DFT results

We ran r²SCAN on LaPt2Cu3 intermetallic (space group #191) and found that its unit cell volume is 100.9 Å³ and its number of formula units Z is 1. When WMoIrPt intermetallic (space group #25) is calculated with MACE-MPA-0 (machine-learned potential), the unit cell volume (4 atoms) is 60.41 Å³.